Task: estimate the r2SCAN+rVV10 result for Tl2CaCeS4 (thallium calcium cerium sulfide) (P2/m, No. 10).
Answer: S 3p orbital occupancy per atom 4.7 and mean energy of the filled sulfur 3p states measured from the valence band edge -2.11 eV